DFT results

Compound, Space group, System, Functional, Remark, Computed Eg [eV], experiment
TlAlTe2, I4/mcm, -, DD-r2SCANH with spin-orbit coupling, -, 1.1, -
PdSe6Br2, P-1, -, PBE0, -, 2.3, -
MoZn3, Pmm2, on the lattice of MoPd3, r2SCAN+rVV10, -, 0.0, -
In3Se4, C2/m, -, HSE06, -, 1.1, "In3Se4 (phase not stated): optical gap = 0.55 eV (approximate, self-doped n-type)"
In6NP2As3, P3m1, -, LDA, -, 0.0, -
ScGaN2, R-3m, on the lattice of InGaN2, evGW0@r2SCAN, -, 2.7, -
gold monoiodide (AuI), P4_2/ncm, -, vdW-DF2, it relaxed far from the starting structure, 2.1, -
matlockite-type calcium hydride chloride, -, -, HSE06, -, 4.9, -